Computed values

AgC2N3 (Cmcm), +2% uniaxial strain along [001], other dimensions held; PBEsol; mean electron effective mass: 0.39 electron masses